Calculated properties

Crystal & Symmetry & System & Theory & Result \\
\hline
Y2RhSi2 & - & (100) film, about 13 Å thick (on the ordered crystal's own axes), with La for the outermost Y & PBEsol & density of states within about 0.2 eV of the Fermi level 0.657 states/eV per atom \\
Ir2CoNi intermetallic & C2/m & uniaxially strained by +1.5% along [100] & PBEsol+SOC & density of states within about 0.2 eV of the Fermi level 1.385 states/eV per atom; largest spin moment on one atom 1.618 μB; largest orbital moment on one atom, in size 0.086 μB \\